Formula, Space group, Method, Mean hole effective mass mh* [m0]
Au₇PS₆, "P2₁3, no. 198", "r2SCAN, averaged at 300 K, over all directions", 6.55
PbGeO₃, "R-3, no. 148", "r2SCAN, averaged at 300 K, over all directions", 2.76
Bi₂Ge₂S₅, "P-3m1, no. 164", "r2SCAN+rVV10, averaged at 300 K", 0.49